zinc-blende InAs [F-43m], interstitial Ni, in the growth that favours it most | r2SCAN+rVV10 with HSE06 band edges (remark: further charges may be stable) | E$_{form}$ at the VBM (q = +3): 2.20 eV | E$_{form}$ at the VBM (q = +2): 1.76 eV | E$_{form}$ at the VBM (q = +1): 1.29 eV